| formula | symmetry | functional | remark | result | experiment |
|---|---|---|---|---|---|
| monoclinic Ga2S3 | Cc | r2SCAN | - | highest phonon frequency 432 cm-1; highest longitudinal phonon frequency at gamma 432 cm-1; mean phonon frequency 229 cm-1; Debye temperature of the mean phonon frequency 439 K; widest phonon gap 49 cm-1; zero point energy 42.6 meV/atom | Ga2S3 (γ, F-43m): zone-centre LO phonon = 10.8 THz (298 K, infrared reflectivity) |
| SiAs4Te7 | P-3m1 | r2SCAN+rVV10 | has imaginary modes; may be too low, without LO-TO splitting | highest phonon frequency 255 cm-1 | - |
| Ni2In-type Zr2Al | - | r2SCAN | - | highest phonon frequency 304 cm-1; mean phonon frequency 182 cm-1; Debye temperature of the mean phonon frequency 349 K; widest phonon gap 54 cm-1; zero point energy 33.9 meV/atom; isochoric specific heat at 298 K 0.332 J/(g K) | - |
| MnIn2TiO6 | R3 | r2SCAN+U | - | highest phonon frequency 684 cm-1; highest longitudinal phonon frequency at gamma 673 cm-1; mean phonon frequency 337 cm-1; Debye temperature of the mean phonon frequency 646 K; widest phonon gap 9 cm-1; zero point energy 62.6 meV/atom | - |
| Sc3As2S | Immm | r2SCAN | - | highest phonon frequency 282 cm-1; mean phonon frequency 199 cm-1; Debye temperature of the mean phonon frequency 381 K; widest phonon gap 0 cm-1; zero point energy 36.9 meV/atom; isochoric specific heat at 298 K 0.436 J/(g K) | - |
| Sr2Ca2As2O | I4/mmm | r2SCAN+rVV10 | - | highest phonon frequency 456 cm-1; highest longitudinal phonon frequency at gamma 431 cm-1; mean phonon frequency 176 cm-1; Debye temperature of the mean phonon frequency 337 K; widest phonon gap 25 cm-1; zero point energy 32.6 meV/atom | - |
| La6HfO12 | R-3 | r2SCAN | has imaginary modes; may be too low, without LO-TO splitting | highest phonon frequency 616 cm-1 | - |
| Cu3Si | I4/mmm | r2SCAN | - | highest phonon frequency 302 cm-1; mean phonon frequency 187 cm-1; Debye temperature of the mean phonon frequency 358 K; widest phonon gap 0 cm-1; zero point energy 34.7 meV/atom; isochoric specific heat at 298 K 0.424 J/(g K) | - |